[r2SCAN+rVV10] C16H16NOP in #4: average QTAIM atomic volume of C = 10.7 Å3, average QTAIM atomic volume of H = 6.6 Å3, average QTAIM atomic volume of P = 28.8 Å3, average QTAIM atomic volume of O = 14.4 Å3, average QTAIM atomic volume of N = 10.9 Å3
[r2SCAN+U] CrLiO6Si2 pyroxene in #14: average QTAIM atomic volume of Li = 3.3 Å3, average QTAIM atomic volume of Cr = 7.7 Å3, average QTAIM atomic volume of Si = 2.7 Å3, average QTAIM atomic volume of O = 14.1 Å3
[r2SCAN] Mg5Si3 in I4/mcm: average QTAIM atomic volume of Mg = 7.3 Å3, average QTAIM atomic volume of Si = 39.3 Å3
[r2SCAN] AgLiTe in #216: average QTAIM atomic volume of Li = 4.2 Å3, average QTAIM atomic volume of Ag = 24.5 Å3, average QTAIM atomic volume of Te = 40.3 Å3
[r2SCAN+U] AgCoScF6 in P-31c: average QTAIM atomic volume of Ag = 20.4 Å3, average QTAIM atomic volume of Co = 9.4 Å3, average QTAIM atomic volume of Sc = 8.2 Å3, average QTAIM atomic volume of F = 15.2 Å3
[r2SCAN] Ba2N6W2Zr in #166: average QTAIM atomic volume of Ba = 26.2 Å3, average QTAIM atomic volume of Zr = 10.7 Å3, average QTAIM atomic volume of W = 15.1 Å3, average QTAIM atomic volume of N = 17.4 Å3
[r2SCAN+rVV10] Y4RuSe2 in Cmcm: average QTAIM atomic volume of Y = 18.5 Å3, average QTAIM atomic volume of Ru = 40.6 Å3, average QTAIM atomic volume of Se = 30.9 Å3
[r2SCAN] HgPuRh in #63: average QTAIM atomic volume of Pu = 20.6 Å3, average QTAIM atomic volume of Rh = 19.9 Å3, average QTAIM atomic volume of Hg = 24.9 Å3